First-principles data

AgNi$_4$Mg in F$\bar{4}$3m / DFT (r2SCAN) / field gradient Vzz (Mg) 0.00 ×10²¹ V/m² / field gradient Vzz (Ni) 0.65 ×10²¹ V/m² / field gradient's asymmetry (Ni) 0.00 / quadrupole coupling size (Ni) 2.56 MHz / highest NQR line (Ni) 1.28 MHz / field gradient Vzz (Ag) 0.00 ×10²¹ V/m²
NiScSi$_3$ in Cmmm / DFT (r2SCAN) / calculated band gap 0.00 eV
Rb4PuO5 in I4 / DFT (r2SCAN) / sizes of spin moments (with spin-orbit coupling, Pu) 1.67 μB
Pd$_2$CaF$_6$ in C2/c / DFT (r2SCAN) / mean Bader basin volume (Ca) 12.7 Å³ / mean Bader basin volume (Pd) 16.2 Å³ / mean Bader basin volume (F) 14.6 Å³
AlSrSi$_2$ in P$\bar{3}$m1 / DFT (r2SCAN) (remark: metallic, and in good metals electrons carry most of the heat) / electronic thermal conductivity by Wiedemann Franz at 300 K 12 W/(m K) / bulk over shear modulus 1.52 / longitudinal sound speed 6.01 km/s / transverse sound speed 3.56 km/s / mean sound speed 3.94 km/s / Debye temperature 413 K / minimum lattice thermal conductivity 0.90 W/(m K)
AlCuAg in Fmmm / SevenNet-0 (machine-learned potential) (remark: without LO-TO splitting) / highest zone-center phonon frequency 329 cm⁻¹
BaCuMnS3 in Cmcm / DFT (r2SCAN) / states at the Fermi level 0.46 per eV per atom
Bi$_2$CaSe$_4$ in R$\bar{3}$m / r²SCAN and r²SCAN+rVV10 / electronic permittivity 10.4 / ionic permittivity 22.9 / refractive index 3.22 / birefringence 0.565 / reflectance below the gap 0.277 / electronic polarisability 35.8 Å³ per formula unit